AsGa₄Sb₃ (P4̄3m), O atom occupying a Sb lattice site, defect formation energy minimized over growth conditions
functional: r²SCAN+rVV10 with HSE06 band edges
energy of formation for net charge +1 with the electron chemical potential at the VBM: 2.37 eV
energy of formation for net charge 0 with the electron chemical potential at the VBM: 2.82 eV
energy of formation for net charge -1 with the electron chemical potential at the VBM: 2.95 eV
energy of formation for net charge -2 with the electron chemical potential at the VBM: 4.19 eV